EuSi2 in P4132 by MACE-MPA-0 (machine-learned potential) -> unit cell volume 263.5 Å³, number of formula units Z 4
rhombohedral ordered AlP$_{0.5}$As$_{0.5}$ in R3m by PET-OMat-S (machine-learned potential) -> unit cell volume (hexagonal axes, 12 atoms) 266.0 Å³
BaAu2Ga in R-3m by HSE06 -> unit cell volume (hexagonal axes, 12 atoms) 313.3 Å³, volume per atom 26.11 Å³
cubic Y$_{2}$NiPt in Fm-3m by r2SCAN -> unit cell volume (Z = 4) 323.8 Å³